Compound & Space group & Theory & Magnetic moment [μB/formula unit] \\
\hline
H3P7O9 & P-1 & r²SCAN & 0.00 \\
B2 CoFe & - & PBEsol & 4.51 \\